Computed values

Q: What does DFT-r2SCAN give for orthorhombic PtMn2 (Pnma, no. 62)?
A: The total magnetic moment is 0.17 μB per formula unit.

Task: estimate the DFT-r2SCAN result for triclinic Li2Ca2C3O9 (P1, no. 1).
Answer: net magnetic moment 0.00 μB/formula unit

Task: estimate the DFT-r2SCAN result for fluorite thorium(IV) oxide.
Answer: net magnetic moment 0.00 μB per formula unit

Task: estimate the r²SCAN+rVV10 result for hexagonal GeSiAs2 (P63/mmc, no. 194).
Answer: total spin moment 0.00 μB per formula unit